Calculated properties

Calculations on Pb<sub>2</sub>ScSbO<sub>6</sub> (Fm-3m) with MACE-MPA-0 (machine-learned potential) yield a cell volume (40 atoms) of 551.3 Å³. Calculations on GaNb<sub>2</sub>C MAX phase (P6<sub>3</sub>/mmc) with BEEF-vdW yield a cell volume of 117.0 Å³, a number of atoms in the cell of 8 and a volume per atom of 14.62 Å³. With r2SCAN, we obtain for V<sub>2</sub>Al intermetallic (Fmmm) a cell volume of 165.8 Å³, a number of formula units Z of 4 and a volume per atom of 13.82 Å³. Calculations on praseodymium iron silicide (PrFeSi) (P4/nmm) with r2SCAN yield a cell volume (Z = 2) of 120.2 Å³ and a volume per atom of 20.04 Å³. Calculations on VMoS2Se2 (P-6m2) with PBE+D3(BJ) yield a cell volume of 109.2 Å³ and a number of formula units Z of 1. Calculations on VNi intermetallic (P4/mmm) with revTPSS yield a cell volume of 22.87 Å³ and a number of formula units Z of 1. Calculations on barium tin sulfide (Ba<sub>3</sub>SnS) (Pnma) with r2SCAN+rVV10 yield a cell volume of 827.2 Å³ and a number of atoms in the cell of 20. Calculations on Y<sub>2</sub>IrGa intermetallic (P2<sub>1</sub>/m) with r2SCAN yield a cell volume of 180.2 Å³ and a number of atoms in the cell of 8.